Formula	Symmetry	System	Method	Result
B2 MgAu	Pm-3m	-1.6% uniaxial strain along [001]	PBEsol	density 10.61 g/cm³; mean distance to the nearest neighbour 2.823 Å; shortest distance from Mg to its first shell of neighbours 2.823 Å; longest distance from Mg to its first shell of neighbours 2.823 Å; mean transverse strain 0.827 %
dilithium hexafluorozirconate	C2/c	-	r²SCAN	density 3.98 g/cm³; energy above competing phases 37 meV/atom; cohesive energy 5.22 eV/atom